Computed values

formula; symmetry; case; theory; remark; result
La4RhPtBr2; P2/m, #10; -; r²SCAN+rVV10; -; "unscreened free-electron (Drude) plasma energy 2.45 eV; smallest eigenvalue of the unscreened plasma frequency tensor 1.01 eV; lowest plasmon energy ħω_pl 10.47 eV; solar absorptivity of the opaque material 58 %; luminous transmittance of a 10 nm thick film 52 %; bandwidth of hyperbolic dispersion 0.00 eV"
Cs2PbMnBr6; P-3m1, #164; -; r²SCAN+U+rVV10; -; "absolute value of eQV_zz/h at the bromine nucleus 79.6 MHz; highest nuclear quadrupole resonance frequency of bromine 40.2 MHz"
tetragonal MnFeAs; P4/nmm, #129; (100) surface plane, a half-occupied layer of MnFeAs termination above MnFeAs; r2SCAN meta-GGA; -; work function φ 4.26 eV
Ca4PI5; C2/m; -; r2SCAN meta-GGA; -; cell volume per atom 36.2 Å3/atom
BaRuRhGe2; I-4m2; -; r2SCAN meta-GGA; -; "plasma frequency 3.49 eV; Fermi velocity vF (rms) 5.20 ×10⁵ m/s; ρ·λ 21.6 ×10⁻¹⁶ Ω m²; lowest free-carrier plasma energy 3.00 eV; highest plasma frequency ωp in any direction 4.30 eV; resistivity × MFP along the best axis 13.9 ×10⁻¹⁶ Ω m²"
InSiTe3; P-31m, #162; Te-site N; HSE06 hybrid DFT; -; "acceptor ionization energy (0/−) 0.02 eV; charge-state transition level (0/−) under the CBM 0.93 eV"
Ni5GeSi; P4/mmm, #123; -; r2SCAN meta-GGA; -; "ρ 8.15 g/cm^3; formation energy ΔEcp relative to the most competing phases 46 meV per atom; cohesion energy 4.87 eV atom⁻¹; density of states at the Fermi level 0.19 per eV per atom"
IrCoPb2; P4/mmm, #123; -; DFT (PBEsol); -; net magnetization 0.40 μB per atom
Ca2AlCrO5; Ima2, #46; -; r²SCAN+U; -; "EFG Vzz (Ca) 2.47 ×10²¹ V/m²; EFG asymmetry (Ca) 0.92; absolute value of eQV_zz/h at the calcium nucleus 2.44 MHz; highest nuclear quadrupole resonance frequency of calcium 0.475 MHz; EFG Vzz (Al) -2.41 ×10²¹ V/m²; EFG asymmetry (Al) 0.10"
YZrSn2; Pm; -; r2SCAN meta-GGA; -; "lattice parameter a 4.256 angstrom; lattice parameter b 4.263 angstrom; lattice parameter c 5.936 angstrom; ρ 6.895 g/cm^3; ⟨dNN⟩ 3.002 angstrom; average bond length from Zr to its 9 closest atoms 3.224 angstrom"
Rh2NiSn; I4/mmm, #139; -; r2SCAN meta-GGA; -; "plasma frequency 5.03 eV; Fermi velocity vF (rms) 4.81 ×10⁵ m/s; ρ·λ 12.4 ×10⁻¹⁶ Ω m²; lowest free-carrier plasma energy 4.39 eV; highest plasma frequency ωp in any direction 6.12 eV; resistivity × MFP along the best axis 9.32 ×10⁻¹⁶ Ω m²"
Cr3FeP4; Pm, #6; -; r2SCAN meta-GGA; -; "mean atoms-in-molecules (AIM) basin volume for Cr 9.6 Å3; mean atoms-in-molecules (AIM) basin volume for Fe 10.0 Å3; mean atoms-in-molecules (AIM) basin volume for P 16.4 Å3"
cubic inverse perovskite Ca3GeO; -; -; r²SCAN+D3(BJ); -; formation enthalpy -1.79 eV atom⁻¹
W3MnIr4; I4/mmm; -; r2SCAN meta-GGA; -; "N(EF) including spin-orbit coupling 0.52 per eV per atom; atomisation energy per atom including spin-orbit effects 6.73 eV atom⁻¹"
cubic Mg2Ge(111) grown on tetragonal BaO2(001); -; -; r²SCAN+rVV10; -; "work per unit area to separate the interface into two free surfaces 1.65 J/m^2; shortest nearest-neighbour distance across the interface 1.97 angstrom; interface dipole barrier 0.762 eV"
PbLa10S16; P-4, #81; -; r2SCAN meta-GGA; -; bulk elastic modulus 68 GPa
Re3B on ZnO(0001); -; -; r2SCAN meta-GGA; -; energy per unit interface area 2.62 J/m^2
CaPbCdF6; P3m1; -; an optimally tuned hybrid with spin-orbit coupling; -; calculated E_gap 6.69 eV
Pd4Cu3Ga; I4/mmm, #139; -; r2SCAN meta-GGA; -; ρλ along the worst axis 16.2 ×10⁻¹⁶ Ω m²
Sr2TiO3F2; P4/nmm, #129; Sr-site Pr, site 2c at 0.25 0.25 0.4; r²SCAN with HSE06 band edges; further charges may be stable; "N_unpaired (excluding 4f, q = +1) 0.00; N_unpaired (excluding 4f, q = 0) 1"
L12 FePd3; -; spins alternating (111) planes; DFT (PBEsol); -; cell volume per atom 14.0 Å3/atom
KCrUO6; P2_1/c, #14; -; r²SCAN+U; -; "convex hull distance ΔE_hull 0.0 meV per atom; ρ 5.03 g/cm^3"
half-Heusler MgPtSn; -; -; HSE06 hybrid DFT; -; lowest zone-center optical phonon frequency (negative if imaginary) 142.4 cm-1
CsSnI2Br; Pmmm, #47; started as P21/m; MACE-MPA-0 (machine-learned potential); -; cell volume per atom 45.6 Å3/atom